First-principles data

LDA predicts that MgO6Sc2Sn (#146) has a cell volume (hexagonal axes, 30 atoms) of 334.3 Å³ and a volume per atom of 11.14 Å³.
SevenNet-0+D3(BJ) (machine-learned potential) predicts that Al2F7K (#65) has a cell volume of 223.5 Å³ and a number of formula units Z of 2.
r2SCAN+rVV10 predicts that AsPbSbZn (#9) has a cell volume (16 atoms) of 467.3 Å³.
r2SCAN+rVV10 predicts that BiCdClO2 (#107) has a cell volume (10 atoms) of 176.6 Å³.
PBE gives NiRuSiSn (#31) a cell volume of 127.6 Å³ and a number of atoms in the cell of 8.
HSE06 predicts that NiV4Zn (#123) has a cell volume (6 atoms) of 76.21 Å³.
r2SCAN+rVV10 gives F6HeHg2Sb (#2) a cell volume of 163.6 Å³, a number of formula units Z of 1 and a volume per atom of 16.36 Å³.
r²SCAN gives AuLa3Sb2Te3 (#59) a cell volume (18 atoms) of 552.2 Å³.
r2SCAN+SOC predicts that Al3GaGe4Pt4 (#215) has a cell volume of 208.6 Å³, a number of formula units Z of 1 and a volume per atom of 17.39 Å³.
PBE+D3(BJ) predicts that Hf3TiS8 (P2/m) has a cell volume of 249.3 Å³ and a number of formula units Z of 1.
PBEsol gives BiInNa2S4 (#10) a cell volume of 177.4 Å³ and a number of atoms in the cell of 8.
PET-OMat-S (machine-learned potential) gives CoNi9Pt2 (#164) a cell volume (12 atoms) of 140.4 Å³ and a volume per atom of 11.70 Å³.